## chalcopyrite CdSnP2, P_Sn
r2SCAN+rVV10 with HSE06 band edges results
remark: further charges may be stable
(+1/0) level relative to the valence band maximum: 1.19 eV
donor ionization energy (+1/0): 0.01 eV

## Ag2HgGeSe3S in Cm, monoclinic
r2SCAN+rVV10 results
main component V_zz of the EFG tensor at S: 12.8 ×10²¹ V/m²
η of the EFG at S: 0.33
magnitude of the S quadrupole coupling constant: 21.5 MHz
highest zero-field quadrupole resonance frequency of the S nuclei: 11.0 MHz

## CuBSSe in I212121, orthorhombic, P_S, 1 out of 8
r2SCAN results
calculated widest DOS gap near the Fermi level E_F: 1.502 eV
calculated energy separation between the highest filled and lowest empty states: 0.059 eV

## YScMg in Cmcm, orthorhombic
r2SCAN results
small-sphere absorption in water over the 400–700 nm range: 21 μm²/μm³
small-sphere absorption in water over the 700–1350 nm range: 5.9 μm²/μm³

## Ba2RhIr3O12 in C2
r2SCAN results
net spin moment: 0.00 μB per atom

## C15 NbCo2 in Fd-3m, (110) surface, ending in half a plane of Co over NbCo
r2SCAN results
surface energy: 2.82 J/m2

## rhombohedral BiFeO3 in R3c, rhombohedral, V_Fe×, under iron-rich conditions
r2SCAN+U results
total magnetic moment change ΔM: 4 μ_B

## Sn7F16 in C2/c, monoclinic
r2SCAN+rVV10 results
bulk elastic modulus: 23 GPa

## Pd5Cu5Au2 in C2/m, monoclinic
r2SCAN results
Pd 4d PDOS per atom integrated over occupied states: 9.5
occupied Pd 4d band center relative to the Fermi level: -2.47 eV
Cu 3d PDOS per atom integrated over occupied states: 9.8
occupied Cu 3d band center relative to the Fermi level: -2.22 eV
Au 5d PDOS per atom integrated over occupied states: 9.7
occupied Au 5d band center relative to the Fermi level: -4.57 eV

## BiCuS2(001) with a Si(100) overlayer
r2SCAN+rVV10 results
minimum interfacial distance: 2.29 Å
interface dipole barrier: -0.308 eV

## TaIrRhZn in I-4m2, tetragonal, -0.75% axial strain in the [001] direction
HSE06 results
calculated band-gap energy: 0.00 eV

## TaRh2 in Cmmm, orthorhombic
r2SCAN results
cell volume per atom: 14.9 A^3/atom

## Mg3Nb6O11(10-10) with an Al(110) overlayer
r2SCAN+rVV10 results
minimum interfacial distance: 1.80 Å
interface dipole barrier: 0.534 eV

## RbCaAs in P4/nmm, tetragonal, T/K = 600
r2SCAN+rVV10 results
κ-weighted median phonon group velocity for transport along the most conductive direction: 1.4 km/s
median lifetime of the phonons responsible for heat conduction along the easiest heat-flow direction: 1.3 ps

## Pd4Au3 in Immm, interstitial S
r2SCAN results
single-atom sulfur binding energy in the host: -0.74 eV
volume occupied by a single inserted S atom: 21.3 Å^3
difference in total cell magnetic moment (with minus without one interstitial S atom): 0.00 μ_B

## YHf2Ir2 in Fmmm, orthorhombic
HSE06 results
cell volume per atom: 21.7 A^3/atom

## RbKAuI in R3m, rhombohedral
r2SCAN + SOC results
spin splitting ΔE_VB: 12 meV
spin-orbit-induced spin splitting in the conduction band: 18 meV
SOC-induced spin-splitting parameter α (conduction band): 0.24 eV Å

## HfTi4In3 in P4/mmm, tetragonal
r2SCAN results
ρλ product along the least favorable axis: 45.5 ×10⁻¹⁶ Ω m²

## KAgPuBr6 in P-31c
HSE06 results
calculated direct gap E_g^dir: 1.48 eV

## ZrOS(110) with a MoSi2(001) overlayer
r2SCAN+rVV10 results
remark: this method failed a lab check: work of separation
separation work: 1.21 J/m2

## WN in Pm-3m, cubic
r2SCAN results
vibrational Helmholtz free energy at 50 K: 68 meV atom⁻¹
vibrational Helmholtz free energy at 100 K: 66 meV atom⁻¹
vibrational Helmholtz free energy at 200 K: 55 meV atom⁻¹
vibrational Helmholtz free energy at 298 K: 37 meV atom⁻¹
vibrational Helmholtz free energy at 600 K: -55 meV atom⁻¹
vibrational Helmholtz free energy at 1000 K: -231 meV atom⁻¹

## NaO2 in Pbca, orthorhombic
r2SCAN results
second-order elastic constant C44: 11.4 GPa
second-order elastic constant C55: 13.7 GPa
second-order elastic constant C66: 10.9 GPa

## Ba2Sr4Al3Sb3O18 in P-3m1
evGW0 from r2SCAN results
evGW0 direct band gap: 4.91 eV

## MnFeCoPt in I-4m2, tetragonal, lattice fixed to that of MnFeCoNi
PBEsol results
single-crystal elastic constant C12: 268.5 GPa
single-crystal elastic constant C13: 412.2 GPa
single-crystal elastic constant C33: 697.4 GPa
single-crystal elastic constant C44: 280.6 GPa
largest atomic spin magnetic moment: 1.442 μ_B
Poisson's ratio (Voigt–Reuss–Hill average): 0.302